cubic Ho2(CO3)3 (I213); DFT (r2SCAN); mean Bader basin volume (Ho) 13.0 Å³; mean Bader basin volume (C) 3.3 Å³; mean Bader basin volume (O) 14.9 Å³
triclinic Ag2AsPSe4 (P1), electrons; HSE06+SOC; highest power factor over relaxation time (300 K) 15 ×10¹⁰ W/(m K² s); highest power factor over relaxation time (600 K) 38 ×10¹⁰ W/(m K² s); highest power factor over relaxation time (900 K) 52 ×10¹⁰ W/(m K² s)
YSe3O9 (Cc); DFT (r2SCAN); mean Bader charge (Y) 2.38 e; mean Bader charge (Se) 2.48 e; mean Bader charge (O) -1.09 e
orthorhombic WO2 (Pbcn); DFT (r2SCAN); net moment 0.00 μB/atom
tetragonal HfZr2InN (P4/mmm); DFT (r2SCAN); states at the Fermi level per eV per atom of its element (Hf 5d) 0.55; states at the Fermi level per eV per atom of its element (Zr 4d) 1.25; states at the Fermi level per eV per atom of its element (In 5s) 0.017; states at the Fermi level per eV per atom of its element (In 5p) 0.12; states at the Fermi level per eV per atom of its element (N 2p) 0.10
Chevrel-phase SrMo6S8; hybrid DFT (HSE06); sizes of the largest moments within atomic spheres (Mo) 0.17 μB
orthorhombic Ga3Al2P3S3 (Pmm2); DFT (r2SCAN) (remark: signs depend on the cell's orientation); electrons' part of the Pockels coefficient (r51) 1.79 pm/V; electrons' part of the Pockels coefficient (r13) 1.74 pm/V; electrons' part of the Pockels coefficient (r23) -1.86 pm/V; electrons' part of the Pockels coefficient (r42) -1.74 pm/V; electrons' part of the Pockels coefficient (r33) 0.49 pm/V
orthorhombic BaAg6O4 (Pnna); DFT (r2SCAN); rms displacement at 298 K (Ag, a) 0.158 Å; rms displacement at 298 K (Ag, b) 0.152 Å; rms displacement at 298 K (Ag, c) 0.143 Å; rms displacement at 298 K (Ba, a) 0.117 Å; rms displacement at 298 K (Ba, b) 0.112 Å; rms displacement at 298 K (Ba, c) 0.127 Å
hexagonal SrYSi4N7 (P63mc), holes; HSE06+SOC; highest power factor over relaxation time (600 K) 29 ×10¹⁰ W/(m K² s); highest power factor over relaxation time (900 K) 37 ×10¹⁰ W/(m K² s)
rhombohedral AcSI (R-3m), 600 K; r2SCAN+rVV10; frequency below which heat is carried (50%) 36 cm-1; frequency below which heat is carried (90%) 76 cm-1
monoclinic Pt5As2 (C2/c); DFT (r2SCAN); states at the Fermi level 0.45 per eV per atom
tetragonal Mo5As4 (I4/m); DFT (r2SCAN); wavelength (dip in reflectance) 490 nm; reflectance (dip in reflectance) 45 %